Computed values

[r2SCAN] Ce₂NdTb₃N₆ (C2/m): dNN(Tb–N) = 2.45 Å, dNN(Ce–N) = 2.50 Å, dNN(Nd–N) = 2.56 Å
[r2SCAN] Fe₂Al (Cmcm): nearest-neighbour spacing d(Fe–Fe) = 2.48 Å, dNN(Fe–Al) = 2.53 Å
[r2SCAN] SrMgRu₂O₈ (P3̄m1): dNN(Ru–O) = 1.75 Å, dNN(Mg–O) = 2.06 Å, dNN(Sr–O) = 2.60 Å
[r2SCAN] Rh₂GaSn (P4/mmm): dNN(Rh–Ga) = 2.62 Å, dNN(Rh–Sn) = 2.82 Å
[r2SCAN] Na₄(O₂)F₆ (P1̄): nearest-neighbour spacing d(O–O) = 1.13 Å, dNN(O–F) = 2.00 Å, dNN(Na–F) = 2.26 Å
[r2SCAN+rVV10] LiTl₂CuSe₄ (I4̄): dNN(Cu–Se) = 2.39 Å, dNN(Li–Se) = 2.51 Å, dNN(Tl–Se) = 2.69 Å
[r2SCAN+rVV10] RbZn2InBr6 (C2/c): dNN(Zn–Br) = 2.38 Å, dNN(In–Br) = 3.05 Å, dNN(Rb–Br) = 3.41 Å
[r2SCAN] NiCuAu2 (Cmmm): dNN(Cu–Au) = 2.67 Å, dNN(Ni–Au) = 2.67 Å